Computed values

formula & space group & system & functional & remark & result \\
\hline
Ta$_{2}$NbCN$_{2}$ & Pm, no. 6 & +1.5% shear strain between [100] and [010] & DFT-PBEsol & - & lowest optical phonon frequency at Γ (imaginary shown as negative) 131.1 cm-1 \\
chalcopyrite BeSiN$_{2}$ & - & Be-site vanadium & DFT-HSE06 & - & (−/0) CTL above the VBM 4.86 eV; (−/0) CTL below the CBM 0.01 eV \\
K2AcIrO6 & C2/m & - & DFT-r2SCAN & - & formation energy from the elements -1.80 eV atom⁻¹ \\
Sn2As2Te5 & P-3m1 & electrons & r²SCAN with spin–orbit coupling & The undoped crystal's own electrons and holes change the coefficient by 10 μV/K or more up to 10¹⁹ per cm³ at 300 K, up to 10²⁰ at 600 K and up to 10²⁰ at 900 K, and the second set's often at heavier doping and lower temperature too. Those values, of which some even have their sign reversed, hang on the gap, and on giving electrons and holes the same relaxation time. r2SCAN usually makes a gap too narrow & 300 K Seebeck coefficient when doped to 1e+18 carriers per cubic centimeter 105 μV/K; 300 K Seebeck coefficient when doped to 1e+19 carriers per cubic centimeter -113 μV/K; 300 K Seebeck coefficient when doped to 1e+20 carriers per cubic centimeter -110 μV/K \\